- Cr(100)/single-layer α-In2Se3 (tetrahedral In down) contact: r2SCAN+rVV10 (remark: the sheet didn't stay whole) unrelaxed work of separation W_sep 5.50 J m⁻², vertical separation d_z at the interface 1.60 Å, work function Φ of the contact 4.17 eV, vacuum level shift on adding the 2D layer 1.02 eV
- MnSi(BO3)2 [No. 148]: r2SCAN+U nearest-neighbour bond length d(B–O) 1.37 Å, nearest-neighbour bond length d(Si–O) 1.79 Å, nearest-neighbour bond length d(Mn–O) 2.23 Å
- TlBa2SbO6 [No. 225]: HSE06 calculated direct band gap 1.12 eV, calculated fundamental gap including spin–orbit effects 1.10 eV, calculated lowest direct energy gap with spin–orbit effects 1.10 eV
- nevskite (bismuth monoselenide) [No. 164]: r2SCAN+rVV10 √⟨u²⟩ per Cartesian component for Bi at 298 K 0.124 Å, √⟨u²⟩ per Cartesian component for Se at 298 K 0.107 Å
- BiZrGe2O8 [No. 119]: r2SCAN calculated fundamental gap including spin–orbit effects 0.00 eV
- Ra2TiO4 [Pnma]: HSE06 calculated direct band gap 5.38 eV, theoretical density 7.08 g/cm^3, decomposition energy ΔE_d (compound minus competing phases) 6 meV atom⁻¹
- Ti(10-11)/single-layer SnS contact: r2SCAN+rVV10 with HSE06 band edges (remark: the sheet didn't stay whole; this method failed a lab check: a barrier's change between two contacts, against spectra) Schottky barrier Φ_n 0.841 eV, Schottky barrier Φ_p 1.297 eV
- LaPd5 [No. 191], (10-11)-oriented surface, outermost layer half a plane of Pd, subsurface Pd and Pd: r2SCAN workfunction 4.44 eV
- BaLaZrN3 [P21/m]: r2SCAN vibrational free energy F_vib at T = 50 K 48 meV atom⁻¹, vibrational free energy F_vib at T = 100 K 45 meV atom⁻¹, vibrational free energy F_vib at T = 200 K 31 meV atom⁻¹, vibrational free energy F_vib at T = 298 K 8 meV atom⁻¹, vibrational free energy F_vib at T = 600 K -103 meV atom⁻¹, vibrational free energy F_vib at T = 1000 K -308 meV atom⁻¹
- C5H3N2S2 [No. 4]: r2SCAN+rVV10 shifted to the HSE06 gap direct-transition absorption onset at α = 10 × 10⁴ cm⁻¹ 1.61 eV, maximum theoretical PV efficiency for a 0.5-micrometer-thick absorber (direct absorption only) 28.2 %
- Pt2SSe2Te [P3m1]: optB88-vdW formation energy from the elements -0.35 eV atom⁻¹
- diiron phosphide [No. 140]: r2SCAN (remark: without LO-TO splitting) highest phonon wavenumber at q = 0 (without LO–TO splitting) 430 cm^-1
- amorphous (ZnO)0.69(Ga2O3)0.19(SiO2)0.119: r2SCAN+rVV10 (remark: a learned potential made the glass) mass per unit volume 5.01 g/cm^3
- Ba3LaY2Cu6O14 [Fmm2]: r2SCAN mean Bader basin volume V_Bader of Ba 21.9 Å3, mean Bader basin volume V_Bader of La 18.6 Å3, mean Bader basin volume V_Bader of Y 11.9 Å3, mean Bader basin volume V_Bader of Cu 10.5 Å3, mean Bader basin volume V_Bader of O 12.1 Å3
- Ba2HfOS3 [No. 71], (001)-plane biaxial strain: +1%: SCAN0 calculated band gap E_g 3.55 eV
- Ag2HgSnTe2S2 [No. 42]: r2SCAN + spin-orbit coupling (remark: The undoped crystal's own electrons and holes change the coefficient by 10 μV/K or more up to 10¹⁹ per cm³ at 300 K, up to 10²⁰ at 600 K and up to 10²⁰ at 900 K, and the second set's often at heavier doping and lower temperature too. Those values, of which some even have their sign reversed, hang on the overlap, and on giving electrons and holes the same relaxation time. r2SCAN can close a real gap. HSE06 gives these bands a gap of 0.29 eV) thermopower of the undoped material at 300 K assuming DOS-proportional scattering -58 uV/K, thermopower of the undoped material at 600 K assuming DOS-proportional scattering -32 uV/K, thermopower of the undoped material at 900 K assuming DOS-proportional scattering -29 uV/K